Simulation summary

La2O3Y (P-3m1) | r2SCAN+rVV10 | volume: 15.8 Å³ per atom
monoclinic O4SiSr2 | r2SCAN (remark: without LO-TO splitting) | top optical phonon: 969 cm⁻¹
AlNiRuTi (F-43m), lattice fixed to that of TiFeNiAl | HSE06 | computed band gap: 0.00 eV
tetragonal zircon BiO4V (I41/amd) | rSCAN (remark: doubtful: it includes the strain energy of another functional's geometry) | energy of formation: -2.15 eV per atom
Ga2MgMn (P4/mmm) | r2SCAN | electrons per atom (filled shells, Mn 3d): 5.7 | band centre from the Fermi level (filled shells, Mn 3d): -2.82 eV | electrons per atom (filled shells, Ga 4s): 1.3 | band centre from the Fermi level (filled shells, Ga 4s): -6.56 eV | electrons per atom (filled shells, Ga 4p): 2.7 | band centre from the Fermi level (filled shells, Ga 4p): -3.49 eV
AgTaF6(001) [P42/mcm]/HfO2(001) [Pbca] stack | r2SCAN+rVV10 | work of separation: 1.37 J/m² | shortest distance across: 1.87 Å | interface dipole: -1.33 eV
Ba2InMoO6 (R-3m) | r2SCAN+U | electrons per atom (filled shells, Ba 5p): 5.9 | band centre from the valence band top (filled shells, Ba 5p): -12.61 eV | electrons per atom (filled shells, In 5s): 0.5 | band centre from the valence band top (filled shells, In 5s): -6.97 eV | electrons per atom (filled shells, In 5p): 0.7 | band centre from the valence band top (filled shells, In 5p): -4.93 eV
Ag5F4Se (I4/m) | r2SCAN | net moment: 0.00 μB per atom
Pt2Se6SnV (P1) | r2SCAN+rVV10 | density: 8.01 g/cm³ | energy above competing phases: 162 meV/atom | cohesive energy: 4.15 eV/atom | states at Fermi level: 0.38 per eV per atom
ZrRhPdAg (Pmmm) | LDA | density of states within about 0.4 eV of the Fermi level: 0.335 states/eV per atom
F7OV3 (C2221) | r2SCAN+U | mean Bader basin volume (V): 8.3 Å³ | mean Bader basin volume (O): 17.2 Å³ | mean Bader basin volume (F): 14.2 Å³
AsO6Sr2Y (Fm-3m) | r2SCAN | distance to the next valence band: 0.00 eV